Calculated properties

Mg2HgZnTe2S2 (Fmm2) by r²SCAN => unit cell volume 876.7 Å³, number of formula units Z 4
Zn2GeSi2O8 (C2/m) by GGA-PBEsol => unit cell volume 283.1 Å³, number of formula units Z 2, volume per atom 10.89 Å³
SrCaZnP2 (Cmc21) by GGA-PBEsol => unit cell volume 452.6 Å³, number of formula units Z 4
InAl7As8 (Pmm2) by GFN1-xTB (tight binding) => unit cell volume (16 atoms) 355.1 Å³
InAl2As3 (P3m1) by DFT-LDA => unit cell volume (Z = 1) 143.3 Å³, volume per atom 23.89 Å³
YNiPt (Imma) by r²SCAN => unit cell volume 202.2 Å³, number of formula units Z 4
TiIrP (P63mc) by r²SCAN => unit cell volume 88.26 Å³, number of atoms in the cell 6
Ba3Fe2O6 (I4/mmm) by r2SCAN+U => unit cell volume 344.1 Å³, number of formula units Z 2
InGaAlAs3 (P3m1) by GGA-PBE => unit cell volume (Z = 1) 153.5 Å³, volume per atom 25.58 Å³
Li9Al3B16 (R-3m) by r²SCAN => unit cell volume (hexagonal axes, 84 atoms) 872.8 Å³
NaMg2AlSe2S2 (Fmm2) by vdW-DF2 (remark: doubtful: it relaxed to a cell whose proportions differ from the given one's by over 8%) => unit cell volume (Z = 4) 821.8 Å³, volume per atom 25.68 Å³
LuInO3 (C2/m) by WC => unit cell volume 274.3 Å³, number of formula units Z 4, volume per atom 13.72 Å³